According to r2SCAN meta-GGA, rhombohedral CHf2N (space group No. 166) has a r2SCAN plasma frequency of 6.94 eV, a ρ(300 K) for 8 nm × 8 nm wire from r2SCAN of 24.6 μΩ-cm, a r2SCAN electron-phonon resistivity at 77 K in the Ziman approximation of 1.08 μΩ-cm, a Drude relaxation time at room temperature (r2SCAN) of 9.3 fs, a temperature coefficient of the phonon-limited resistivity at room temperature of 0.458 % per K and a ratio of the largest to the smallest principal resistivity calculated with r2SCAN of 1.10.